Compound, Symmetry, Method, net spin moment [μ_B/atom]
MgMn5Ti(PO4)6, P1, r2SCAN+U, 0.35
rhombohedral AsBa₄BrTe₂, #166, r2SCAN+rVV10, 0.00
orthorhombic SeTeW, #62, HSE06+D3, 0.00
monoclinic Fe₂Pt, #12, LDA, 1.90